DFT results

crystal; space group; functional; result
BaRhZn2Ge; P4/mmm; r²SCAN; ρλ along the worst axis 22.5 ×10⁻¹⁶ Ω m²
tetragonal Ba2Pt4InSb3; P-4m2; r²SCAN; ρλ along the worst axis 31.8 ×10⁻¹⁶ Ω m²
Ca2Ag2In; P4/mbm; r²SCAN; ρλ along the worst axis 17.6 ×10⁻¹⁶ Ω m²
tetragonal La2ScPt3Ga4; P-4m2; r²SCAN; ρλ along the worst axis 52.3 ×10⁻¹⁶ Ω m²
tetragonal La2Pd4ZnSi3; P-4m2; r²SCAN; ρλ along the worst axis 28.4 ×10⁻¹⁶ Ω m²
CrTa3S6; P6322; r²SCAN; "ρλ along the worst axis 115 ×10⁻¹⁶ Ω m²; spin polarization P of the electric current 48 %"
tetragonal BiPt2O4; I41/a; r²SCAN; ρλ along the worst axis 155 ×10⁻¹⁶ Ω m²
trigonal Zr3TiC2Se2; P3m1; r²SCAN; ρλ along the worst axis 63.0 ×10⁻¹⁶ Ω m²